Simulation summary

formula  symmetry  theory  volume of the unit cell [Å³]  number of atoms in the cell
Ca3N2  P-3m1  TPSSh  87.19  5